{"formula": "Zr2CaBaO6", "sg": "Amm2, No. 38", "xc": "MACE-MPA-0 (machine-learned potential)", "cell volume V [Å³]": 301.8, "number of formula units Z": 2}
{"formula": "SnGe4Pb", "sg": "C2, No. 5", "xc": "optB88-vdW", "cell volume (Z = 4) [Å³]": 630.2}
{"formula": "Cd2Sn2AsP3", "sg": "Cm", "xc": "PBE", "unit-cell volume [Å³]": 867.4, "number of formula units Z": 4}
{"formula": "In4AuNiLa12", "sg": "P-62m, No. 189", "xc": "optPBE-vdW", "unit cell volume [Å³]": 575.0, "number of formula units Z": 1}
{"formula": "Al2Ti6Ge4C3", "sg": "C2/c, No. 15", "xc": "r²SCAN", "unit-cell volume (Z = 4) [Å³]": 876.0}
{"formula": "YbCs3F6", "sg": "Fm-3m, No. 225", "xc": "r²SCAN+rVV10", "volume of the conventional unit cell (Z = 4) [Å³]": 935.3, "volume per atom [Å³]": 23.38}
{"formula": "MoWNb", "sg": "Fmm2, No. 42", "xc": "PBEsol", "volume of the unit cell (Z = 4) [Å³]": 193.0, "volume per atom [Å³]": 16.08}
{"formula": "GaAlZnSe4", "sg": "I-4, No. 82", "xc": "r²SCAN", "volume of the unit cell [Å³]": 339.0, "number of formula units Z": 2}
{"formula": "spinel V2AlO4", "sg": "Fd-3m, No. 227", "xc": "r²SCAN", "volume of the unit cell (Z = 8) [Å³]": 560.6}
{"formula": "Rb2C2O5", "sg": "P21, No. 4", "xc": "r²SCAN", "unit-cell volume [Å³]": 283.7, "number of atoms in the cell": 18, "volume per atom [Å³]": 15.76}
{"formula": "Mo3C2", "sg": "Fddd, No. 70", "xc": "r²SCAN", "unit cell volume (Z = 16) [Å³]": 924.8}
{"formula": "GaNiSc2", "sg": "P4/mmm, No. 123", "xc": "PBEsol", "conventional cell volume [Å³]": 66.85, "number of atoms in the cell": 4}
{"formula": "Zr3Ti4N7", "sg": "C2/m", "xc": "PET-OMAD-S (machine-learned potential)", "conventional cell volume (28 atoms) [Å³]": 291.8, "volume per atom [Å³]": 10.42}
{"formula": "CuPt2W", "sg": "P4/mmm, No. 123", "xc": "PET-OMat-S (machine-learned potential)", "unit cell volume (Z = 1) [Å³]": 58.90, "volume per atom [Å³]": 14.72}
{"formula": "Co2LuGe2", "sg": "I4/mmm, No. 139", "xc": "BLYP", "cell volume [Å³]": 160.9, "number of atoms in the cell": 10}
{"formula": "orthorhombic lanthanum yttrium oxide", "sg": "Pnma, No. 62", "xc": "PET-OMAD-S (machine-learned potential)", "cell volume V [Å³]": 304.3, "number of formula units Z": 4}